DFT results

crystal  space group  functional  result
Ba5Ag2Au  C2/c, #15  r²SCAN  electric field gradient Vzz at Ag -3.67 ×10²¹ V/m²; asymmetry parameter of the electric field gradient at Ag 0.79
BaCuPuTe3  Cmcm, #63  r2SCAN+rVV10  electric field gradient Vzz at Ba -2.67 ×10²¹ V/m²; asymmetry parameter of the electric field gradient at Ba 0.67; magnitude of the Ba quadrupole coupling constant 15.2 MHz; max. NQR freq. (Ba) 8.17 MHz; electric field gradient Vzz at Cu -0.91 ×10²¹ V/m²; asymmetry parameter of the electric field gradient at Cu 0.58
Y2Zn3Si  Pmc21, #26  r²SCAN  electric field gradient Vzz at Si -0.73 ×10²¹ V/m²; asymmetry parameter of the electric field gradient at Si 0.76
TaNi12Ge3  P4/mmm  r²SCAN  electric field gradient Vzz at Ta 5.30 ×10²¹ V/m²; asymmetry parameter of the electric field gradient at Ta 0.00; magnitude of the Ta quadrupole coupling constant 406 MHz; max. NQR freq. (Ta) 87.0 MHz
Pd4Cu3Ga  I4/mmm, #139  r²SCAN  electric field gradient Vzz at Pd 2.62 ×10²¹ V/m²; asymmetry parameter of the electric field gradient at Pd 0.61; magnitude of the Pd quadrupole coupling constant 41.7 MHz; max. NQR freq. (Pd) 11.8 MHz; electric field gradient Vzz at Ga 0.26 ×10²¹ V/m²; asymmetry parameter of the electric field gradient at Ga 0.00
Ba6Sb2PSe  P21/c, #14  r2SCAN+rVV10  electric field gradient Vzz at Se -3.45 ×10²¹ V/m²; asymmetry parameter of the electric field gradient at Se 0.91
Li4CoPtO6  C2, #5  r2SCAN+U  electric field gradient Vzz at Co 15.0 ×10²¹ V/m²; asymmetry parameter of the electric field gradient at Co 0.03; magnitude of the Co quadrupole coupling constant 153 MHz; max. NQR freq. (Co) 32.7 MHz
Ni2PtS6  C2/m, #12  r2SCAN+rVV10  electric field gradient Vzz at Ni 0.99 ×10²¹ V/m²; asymmetry parameter of the electric field gradient at Ni 0.65; magnitude of the Ni quadrupole coupling constant 3.87 MHz; max. NQR freq. (Ni) 2.07 MHz
C22H10Cl2F2O4  P21/c  r2SCAN+rVV10  electric field gradient Vzz at Cl 35.9 ×10²¹ V/m²; asymmetry parameter of the electric field gradient at Cl 0.07; magnitude of the Cl quadrupole coupling constant 70.9 MHz; max. NQR freq. (Cl) 35.5 MHz; electric field gradient Vzz at F 27.3 ×10²¹ V/m²; asymmetry parameter of the electric field gradient at F 0.22
Cr2FeN  Cmcm  r²SCAN  electric field gradient Vzz at Cr -0.83 ×10²¹ V/m²; asymmetry parameter of the electric field gradient at Cr 0.40; magnitude of the Cr quadrupole coupling constant 2.99 MHz; max. NQR freq. (Cr) 1.54 MHz; electric field gradient Vzz at Fe 3.04 ×10²¹ V/m²; asymmetry parameter of the electric field gradient at Fe 0.78
YGaTeO6  P-31c, #163  r²SCAN  electric field gradient Vzz at Te 2.26 ×10²¹ V/m²; asymmetry parameter of the electric field gradient at Te 0.00; electric field gradient Vzz at O 9.83 ×10²¹ V/m²; asymmetry parameter of the electric field gradient at O 0.77; magnitude of the O quadrupole coupling constant 6.09 MHz; max. NQR freq. (O) 1.67 MHz
GdYBr6  C2, #5  r2SCAN+rVV10  electric field gradient Vzz at Gd 2.02 ×10²¹ V/m²; asymmetry parameter of the electric field gradient at Gd 0.28; magnitude of the Gd quadrupole coupling constant 62.0 MHz; max. NQR freq. (Gd) 31.4 MHz; electric field gradient Vzz at Y 0.57 ×10²¹ V/m²; asymmetry parameter of the electric field gradient at Y 0.13
MnNi6Ir2  P-1, #2  r²SCAN  electric field gradient Vzz at Mn -2.26 ×10²¹ V/m²; asymmetry parameter of the electric field gradient at Mn 0.20; magnitude of the Mn quadrupole coupling constant 18.0 MHz; max. NQR freq. (Mn) 5.36 MHz
BaCu2V2O8  P-1  r2SCAN+U  electric field gradient Vzz at Ba -6.17 ×10²¹ V/m²; asymmetry parameter of the electric field gradient at Ba 0.62; magnitude of the Ba quadrupole coupling constant 35.2 MHz; max. NQR freq. (Ba) 18.7 MHz; electric field gradient Vzz at Cu -17.4 ×10²¹ V/m²; asymmetry parameter of the electric field gradient at Cu 0.09
NiRhTe4  C2/m, #12  r2SCAN+rVV10  electric field gradient Vzz at Ni -1.13 ×10²¹ V/m²; asymmetry parameter of the electric field gradient at Ni 0.89; magnitude of the Ni quadrupole coupling constant 4.43 MHz; max. NQR freq. (Ni) 2.49 MHz; electric field gradient Vzz at Rh 3.00 ×10²¹ V/m²; asymmetry parameter of the electric field gradient at Rh 0.66
SnGe2Si  I-42d, #122  r²SCAN  electric field gradient Vzz at Si -0.127 ×10²¹ V/m²; asymmetry parameter of the electric field gradient at Si 0.00